DFT results

- Mg3Ir2Al intermetallic (Fd-3m): r2SCAN meta-GGA energy above the convex hull 0.0 meV/atom, E_coh 4.43 eV atom⁻¹, total DOS at the Fermi energy 0.28 per eV per atom, unrenormalized Sommerfeld coefficient γ_0 3.90 mJ/(mol K²), density 8.01 g/cm3, energy of formation including the spin-orbit interaction -0.580 eV atom⁻¹
- BaRh4Bi12 intermetallic (Im-3): r²SCAN+rVV10 energy above the convex hull 0.0 meV/atom, E_coh 3.62 eV atom⁻¹, total DOS at the Fermi energy 0.57 per eV per atom, unrenormalized Sommerfeld coefficient γ_0 22.6 mJ/(mol K²), density 10.94 g/cm3, energy of formation including the spin-orbit interaction -0.264 eV atom⁻¹
- La2Fe2Al intermetallic (Cmmm): r2SCAN meta-GGA energy above the convex hull 232 meV/atom, E_coh 4.12 eV atom⁻¹, total DOS at the Fermi energy 0.66 per eV per atom, unrenormalized Sommerfeld coefficient γ_0 7.75 mJ/(mol K²), density 5.99 g/cm3
- lanthanum platinum carbide (La6Pt3C) (P2_1/c): r2SCAN meta-GGA energy above the convex hull 55 meV/atom, E_coh 5.63 eV atom⁻¹, total DOS at the Fermi energy 0.85 per eV per atom, unrenormalized Sommerfeld coefficient γ_0 20.0 mJ/(mol K²), density 8.47 g/cm3, energy of formation including the spin-orbit interaction -0.791 eV atom⁻¹
- V4WRu5 intermetallic (P4/mmm): r2SCAN meta-GGA energy above the convex hull 68 meV/atom, E_coh 6.03 eV atom⁻¹, total DOS at the Fermi energy 0.99 per eV per atom, unrenormalized Sommerfeld coefficient γ_0 23.4 mJ/(mol K²), density 10.84 g/cm3, energy of formation including the spin-orbit interaction -0.211 eV atom⁻¹
- MgAgAu2 (Pmmn): r2SCAN meta-GGA energy above the convex hull 1 meV/atom, E_coh 3.22 eV atom⁻¹, total DOS at the Fermi energy 0.24 per eV per atom, unrenormalized Sommerfeld coefficient γ_0 2.28 mJ/(mol K²), density 12.61 g/cm3, energy of formation including the spin-orbit interaction -0.365 eV atom⁻¹
- CaMg3In7 intermetallic (Cmcm): r2SCAN meta-GGA energy above the convex hull 84 meV/atom, E_coh 2.34 eV atom⁻¹, total DOS at the Fermi energy 0.36 per eV per atom, unrenormalized Sommerfeld coefficient γ_0 9.2 mJ/(mol K²), density 5.55 g/cm3
- LaMgPd4Zn2 intermetallic (R-3m): r2SCAN meta-GGA energy above the convex hull 63 meV/atom, E_coh 3.79 eV atom⁻¹, total DOS at the Fermi energy 0.47 per eV per atom, unrenormalized Sommerfeld coefficient γ_0 8.88 mJ/(mol K²), density 8.46 g/cm3
- Cu2Au4Zn intermetallic (I4/mmm): r2SCAN meta-GGA energy above the convex hull 38 meV/atom, E_coh 3.35 eV atom⁻¹, total DOS at the Fermi energy 0.23 per eV per atom, unrenormalized Sommerfeld coefficient γ_0 3.85 mJ/(mol K²), density 14.25 g/cm3, energy of formation including the spin-orbit interaction -0.078 eV atom⁻¹
- Sr3CaRh8 (R3m): r2SCAN meta-GGA energy above the convex hull 10 meV/atom, E_coh 4.56 eV atom⁻¹, total DOS at the Fermi energy 0.75 per eV per atom, unrenormalized Sommerfeld coefficient γ_0 21.1 mJ/(mol K²), density 8.37 g/cm3
- SrMg3Cu intermetallic (Pm-3m): r2SCAN meta-GGA energy above the convex hull 99 meV/atom, E_coh 2.18 eV atom⁻¹, total DOS at the Fermi energy 0.46 per eV per atom, unrenormalized Sommerfeld coefficient γ_0 5.35 mJ/(mol K²), density 2.89 g/cm3
- In2Sn2Bi intermetallic (P-3m1): r²SCAN+rVV10 energy above the convex hull 138 meV/atom, E_coh 2.83 eV atom⁻¹, total DOS at the Fermi energy 0.52 per eV per atom, unrenormalized Sommerfeld coefficient γ_0 6.15 mJ/(mol K²), density 8.19 g/cm3, energy of formation including the spin-orbit interaction 0.124 eV atom⁻¹
- Sr3Zn4Sn4 (Immm): r2SCAN meta-GGA energy above the convex hull 46 meV/atom, E_coh 2.69 eV atom⁻¹, total DOS at the Fermi energy 0.31 per eV per atom, unrenormalized Sommerfeld coefficient γ_0 8.1 mJ/(mol K²), density 5.67 g/cm3, energy of formation including the spin-orbit interaction -0.475 eV atom⁻¹
- strontium gallium germanide (Sr2Ga3Ge4) (Cmce): r2SCAN meta-GGA energy above the convex hull 136 meV/atom, E_coh 3.39 eV atom⁻¹, total DOS at the Fermi energy 0.32 per eV per atom, unrenormalized Sommerfeld coefficient γ_0 6.84 mJ/(mol K²), density 5.78 g/cm3
- Sr5CaMg6 intermetallic (Immm): r2SCAN meta-GGA energy above the convex hull 41 meV/atom, E_coh 1.82 eV atom⁻¹, total DOS at the Fermi energy 0.84 per eV per atom, unrenormalized Sommerfeld coefficient γ_0 23.9 mJ/(mol K²), density 2.40 g/cm3
- TiNbSb (I4/mmm): r2SCAN meta-GGA energy above the convex hull 15 meV/atom, E_coh 5.02 eV atom⁻¹, total DOS at the Fermi energy 0.60 per eV per atom, unrenormalized Sommerfeld coefficient γ_0 4.23 mJ/(mol K²), density 7.40 g/cm3, energy of formation including the spin-orbit interaction -0.465 eV atom⁻¹